MoCa3N4 in Pmn2_1, no. 31 was studied in r2SCAN, where its mean Bader charge (Ca) equals 1.48 e, its mean Bader charge (Mo) equals 2.18 e and its mean Bader charge (N) equals -1.65 e.

Within r2SCAN+rVV10, anti-ThCr2Si2-type Gd2BiO2(101)/1T'-MoTe2(001) is found to have a work of separation of 0.709 J/m², a shortest distance across of 3.01 Å and a contact potential of -2.76 eV.